DFT (LDA) gives LaBiAl2O6 (space group #125) a unit-cell volume (20 atoms) of 210.5 Å³.
r²SCAN+rVV10 predicts that MoPtS3Te (space group #156) has a unit cell volume of 123.8 Å³ and a number of atoms in the cell of 6.
DFT (r2SCAN) predicts that CaSiN2 (space group #19) has a cell volume V (16 atoms) of 190.9 Å³.
PET-OMat-S (machine-learned potential) gives NbV4Mn5 (space group P4/mmm) a cell volume (10 atoms) of 124.0 Å³.
DFT (r2SCAN) gives Ti2HgI2Br2 (space group C2/m) a cell volume V of 434.8 Å³, a number of atoms in the cell of 14 and a volume per atom of 31.05 Å³.
DFT-PBE gives CoNi3GeSi3 (space group #6) a volume of the conventional unit cell of 99.73 Å³, a number of atoms in the cell of 8 and a volume per atom of 12.47 Å³.
PET-OMAD-S (machine-learned potential) gives wurtzstannite Cu2ZnSiSe4 a unit cell volume (Z = 2) of 331.7 Å³.
DFT-PBEsol predicts that GaAlAsP (space group #8) has a unit cell volume (24 atoms) of 515.6 Å³.
DFT (r2SCAN) gives Cd2Be3S3Se2 (space group #44) a volume of the unit cell (Z = 2) of 389.9 Å³ and a volume per atom of 19.49 Å³.
DFT-PBEsol predicts that GaB3P4 (space group P-43m) has a cell volume (8 atoms) of 108.0 Å³ and a volume per atom of 13.50 Å³.
DFT-PBEsol predicts that CuWSe4 (space group P2/c) has a unit cell volume (12 atoms) of 232.1 Å³.
WC predicts that zinc-blende ZnSe has a conventional cell volume of 178.4 Å³, a number of atoms in the cell of 8 and a volume per atom of 22.30 Å³.
PET-MAD-S 1.6 (machine-learned potential) gives InGaAsSb (space group R3m) a conventional cell volume (hexagonal axes) of 343.7 Å³ and a number of formula units Z of 3.
DFT-PBEsol predicts that SnSi3 (space group #166) has a volume of the conventional unit cell (hexagonal axes) of 559.0 Å³, a number of formula units Z of 6 and a volume per atom of 23.29 Å³.
DFT (r2SCAN) gives MgSc2Al (space group #225) a unit cell volume (16 atoms) of 332.7 Å³.
DFT (r2SCAN) gives MgSO4 (space group #141) a unit cell volume (24 atoms) of 241.2 Å³.
DFT-PBE predicts that NbSe3 (space group P21/m) has a unit cell volume of 569.8 Å³ and a number of atoms in the cell of 24.
DFT (r2SCAN) predicts that TaVCN (space group #157) has a cell volume V of 121.0 Å³ and a number of formula units Z of 3.
PET-MAD-S 1.6+D3(BJ) (machine-learned potential) gives MgZnSi2P4 (space group #82) a cell volume (16 atoms) of 314.9 Å³.
r²SCAN+D4 predicts that Si2H6ICl (space group #8) has a cell volume V (Z = 2) of 364.8 Å³.
OFR2 gives K2SnH6 (space group #164) a conventional cell volume (Z = 1) of 124.2 Å³ and a volume per atom of 13.80 Å³.
DFT (r2SCAN) predicts that La3Cu2Cd4 (space group #12) has a unit-cell volume (Z = 2) of 446.9 Å³.
DFT (r2SCAN) predicts that ScRh4Sn2 (space group #166) has a unit-cell volume (hexagonal axes) of 362.9 Å³ and a number of formula units Z of 3.
DFT (LDA) predicts that NaAgZnSnS4 (space group #82) has a unit cell volume of 363.8 Å³, a number of formula units Z of 2 and a volume per atom of 22.74 Å³.
DFT (r2SCAN) gives Cs2Te (space group #62) a unit-cell volume (Z = 4) of 638.7 Å³.
hybrid DFT (HSE06) predicts that Cu2Ti3Nb2O12 (space group #2) has a volume of the unit cell of 931.8 Å³ and a number of atoms in the cell of 76.
DFT (r2SCAN) predicts that PrMgGa (space group #189) has a unit cell volume of 221.8 Å³ and a number of formula units Z of 3.
r²SCAN+rVV10 predicts that Mo2S5 (space group #15) has a volume of the conventional unit cell of 510.2 Å³ and a number of atoms in the cell of 28.
r²SCAN+rVV10 predicts that ScTeSe (space group #63) has a volume of the conventional unit cell (Z = 4) of 317.9 Å³.
DFT (r2SCAN) predicts that WFe4Ge (space group Imma) has a volume of the conventional unit cell (24 atoms) of 304.3 Å³ and a volume per atom of 12.68 Å³.
optB88-vdW predicts that Hf2SnS2Se4 (space group #156) has a volume of the conventional unit cell (Z = 1) of 223.8 Å³ and a volume per atom of 24.87 Å³.
hybrid DFT (HSE06) gives AgAlO2 (space group #194) a unit cell volume of 88.24 Å³ and a number of formula units Z of 2.